Simulation summary

- Ti2MoPt intermetallic (Fm-3m, no. 225), in the Hf2MoPt lattice: r2SCAN density of states within about 0.2 eV of the Fermi level 0.437 states/eV per atom, mean Fermi velocity 2.851 10⁵ m/s
- Hf2MnIr intermetallic (P4/mmm, no. 123), (110)-oriented surface, thickness t = 9.0 Å: r2SCAN (remark: doubtful) density of states within about 0.2 eV of the Fermi level 0.463 states/eV per atom